Simulation summary

Within r²SCAN, Cu₂Al₂SeS₃ (C2) is found to have a root-mean-square displacement of Cu along one axis at 0 K of 0.053 Å, a root-mean-square displacement of Al along one axis at 0 K of 0.051 Å, a root-mean-square displacement of Se along one axis at 0 K of 0.041 Å and a root-mean-square displacement of S along one axis at 0 K of 0.049 Å.
The (001) face of BaCaAg (P2₁/c) (Ca termination above Ba) was studied in r²SCAN, where its specific surface energy equals 0.55 J m-2.
The (001) face of Ni₄Al (I4/m) (d_slab = 7.1 Å) was studied in HSE, where its electronic density of states near the Fermi level (within about 0.2 eV) equals 0.610 states/eV per atom.
farringtonite (Mg₃(PO₄)₂) was studied in SCAN, where its enthalpy of formation equals -2.90 eV per atom. Experiment gives Mg3(PO4)2 (P21/c) a formation enthalpy of -3743.3 kJ/mol (298 K).